First-principles data

Task: estimate the GGA-PBE result for cubic lithium oxide (Li2O) (space group Fm-3m).
Answer: volume of the conventional unit cell (Z = 4) 99.00 Å³

Task: estimate the GGA-PBEsol result for tetragonal NbTaN (space group P4/nmm).
Answer: volume of the conventional unit cell (6 atoms) 77.08 Å³

Q: What does r2SCAN meta-GGA give for trigonal Mo2RuSi6 (space group P-3m1)?
A: The volume of the conventional unit cell (Z = 1) is 137.8 Å³.

Task: estimate the r²SCAN+rVV10 result for rhombohedral Bi3SbPo2Te4 (space group R-3m).
Answer: volume of the conventional unit cell (hexagonal axes) 2113 Å³ and number of formula units Z 6